DFT results

r²SCAN predicts that orthorhombic ScVO₄ (space group Cmcm) (at 300 K) has a frequency below which phonons contribute 50% of κL of 86 cm-1 and a frequency below which phonons contribute 90% of κL of 248 cm-1. r²SCAN gives tetragonal AgNi₇ (space group P4/mmm) an E_form of 0.11 eV atom⁻¹.